La4InBi [C2/c, no. 15] by DFT (r2SCAN) => unit cell volume (Z = 4) 819.4 Å³
Pb2CuO2Br [C2/m, no. 12] by r²SCAN+rVV10 => cell volume (12 atoms) 258.2 Å³